DFT (r2SCAN) run on IrGe (space group Pnma, No. 62) finished: bulk modulus K = 185 GPa
DFT (r2SCAN) run on ZnDy2S4 (space group Pnma, No. 62) finished: bulk modulus K = 72 GPa
rev-vdW-DF2 run on α-quartz-type GaAsO4 finished: bulk modulus K = 37 GPa
r2SCAN+rVV10 run on C12H9EuN2O8 (space group Cc, No. 9) finished: bulk modulus K = 24 GPa
DFT (r2SCAN) run on InZnZrSc (space group Pmmm, No. 47) finished: bulk modulus K = 88 GPa
PET-OMat-S (machine-learned potential) run on Ga7NP3Bi3 (space group R3m, No. 160) finished: bulk modulus K = 47 GPa
DFT (r2SCAN) run on calcium bromapatite (Ca5P3O12Br) finished: bulk modulus K = 78 GPa
r2SCAN+rVV10 run on KTlSe (space group Pbcm) finished: bulk modulus K = 22 GPa
MACE-MPA-0 (machine-learned potential) run on Pd5Fe4 (space group I4/mmm, No. 139) (remark: doubtful: the cell is unstable against strain in DFT) finished: bulk modulus K = 162 GPa
DFT (r2SCAN) run on Cu2C2N3H2Br2 (space group C2/c, No. 15) finished: bulk modulus K = 28 GPa
DFT (r2SCAN) run on Be4AgCu3 (space group P4/mmm, No. 123) finished: bulk modulus K = 146 GPa
DFT (r2SCAN) run on MgCuO2 (space group I4_1/amd, No. 141) finished: bulk modulus K = 155 GPa
DFT (r2SCAN) run on Co2Gd3Ge4 (space group C2/m, No. 12) finished: bulk modulus K = 94 GPa
hybrid DFT (HSE06) run on Al3SrSi (space group I4mm, No. 107) finished: bulk modulus K = 61 GPa
hybrid DFT (HSE06) run on KPbTlBr6 (space group P312) finished: bulk modulus K = 11 GPa
DFT (r2SCAN) run on Ca2Au3Si (space group Cm) finished: bulk modulus K = 77 GPa
DFT (r2SCAN) run on RhRuFe6 (space group Pmma, No. 51) finished: bulk modulus K = 196 GPa
r2SCAN+rVV10 run on ScCa4Te5 (space group I4/mmm, No. 139) finished: bulk modulus K = 46 GPa
DFT (r2SCAN) run on GaMgPr (space group P-62m, No. 189) finished: bulk modulus K = 58 GPa
DFT (r2SCAN) run on PtGeSe (space group P213) finished: bulk modulus K = 135 GPa
hybrid DFT (HSE06) run on ReVB2 (space group Amm2) finished: bulk modulus K = 354 GPa
DFT (r2SCAN) run on Cu2PtPd9 (space group P4/mmm, No. 123) finished: bulk modulus K = 185 GPa
DFT (r2SCAN) run on Ni4GeAs (space group Pnma) finished: bulk modulus K = 163 GPa
DFT (r2SCAN) run on Pd4Sc2CaGe4 (space group Immm, No. 71) finished: bulk modulus K = 122 GPa